DFT results

r²SCAN predicts that orthorhombic K$_3$Au$_5$Tl (Imma) has an E$_{hull}$ of 0.0 meV atom⁻¹, an energy of cohesion of 2.75 eV per atom, a Fermi-level density of states of 0.27 per eV per atom, a Sommerfeld constant without mass enhancement of 5.85 mJ/(mol K²), a crystal density of 9.14 g/cm³ and an energy of formation including the spin-orbit interaction of -0.332 eV per atom.